First-principles data

Cs3Ce2BiTe6 (#12)
functional: r2SCAN+rVV10
band centre from the valence band top (filled shells, Bi 6s): -11.13 eV
electrons per atom (filled shells, Bi 6p): 2.4
electrons per atom (filled shells, Te 5s): 1.8
band centre from the valence band top (filled shells, Te 5s): -10.56 eV
electrons per atom (filled shells, Te 5p): 4.8
band centre from the valence band top (filled shells, Te 5p): -2.00 eV

SrZnAsF (#129), point defect V_F, at the defect's most favorable μ limit
functional: r2SCAN with HSE06 band edges
formation energy with Fermi level at valence band top (charge +1): -0.02 eV
formation energy with Fermi level at valence band top (charge 0): 1.43 eV